Calculated properties

Within r2SCAN, harmonic, at constant volume, beta1-NiZn is found to have a lattice specific heat at 298 K in the harmonic approximation (r2SCAN) of 46.6 J/(mol K).

hexagonal BaAgSb in P6<sub>3</sub>/mmc was studied in r2SCAN+rVV10, harmonic, at constant volume, where its lattice specific heat at 298 K in the harmonic approximation (r2SCAN) equals 73.5 J/(mol K).

Sr3Y4O9 in R3 was studied in r2SCAN+rVV10, harmonic, at constant volume, where its lattice specific heat at 298 K in the harmonic approximation (r2SCAN) equals 336 J/(mol K).

cubic CuNi<sub>4</sub>S<sub>8</sub> in F-43m was studied in r2SCAN, harmonic, at constant volume, where its lattice specific heat at 298 K in the harmonic approximation (r2SCAN) equals 283 J/(mol K).